{"compound": "Ba₃Pt₂Ag₄", "space_group": "C2/m, #12", "method": "DFT (r2SCAN)", "conventional cell volume [Å³]": 501.7, "number of atoms in the cell": 18}
{"compound": "Ag₂AlSbSe₄", "space_group": "Cmme, #67", "method": "PET-MAD-S 1.6 (machine-learned potential)", "conventional cell volume [Å³]": 712.1, "number of formula units Z": 4}
{"compound": "Y₂Al₃Si₄", "space_group": "Cmce, #64", "method": "DFT (r2SCAN)", "conventional cell volume [Å³]": 654.8, "number of formula units Z": 4}
{"compound": "BaLaZn3In", "space_group": "P3m1", "method": "hybrid DFT (HSE06)", "conventional cell volume [Å³]": 167.4, "number of atoms in the cell": 6}
{"compound": "AlAs", "space_group": "I-4m2", "method": "DFT-PBEsol", "conventional cell volume (4 atoms) [Å³]": 91.68}
{"compound": "CsBaAuGe4", "space_group": "P21/m", "method": "r²SCAN+rVV10", "conventional cell volume [Å³]": 424.3, "number of atoms in the cell": 14}
{"compound": "HfMn₂Zn₃", "space_group": "P4/mmm, #123", "method": "HSEsol", "remark": "not the ground state", "conventional cell volume [Å³]": 95.22, "number of formula units Z": 1, "volume per atom [Å³]": 15.87}
{"compound": "Y16FeW7O48", "space_group": "P1", "method": "DFT (r2SCAN)", "conventional cell volume (Z = 1) [Å³]": 930.2}